DFT results

formula, symmetry, method, result
PdPtNi2, Pmm2, GGA-PBEsol, unit-cell volume (4 atoms) 51.10 Å³
Pt2CuAl3, P-3m1, HSE, cell volume V (Z = 1) 83.91 Å³
YIrIn, C2/m, r²SCAN, unit cell volume (Z = 4) 266.4 Å³
dolomite-type MgB2SnO6, -, SevenNet-0 (machine-learned potential), "cell volume (hexagonal axes, 30 atoms) 298.8 Å³"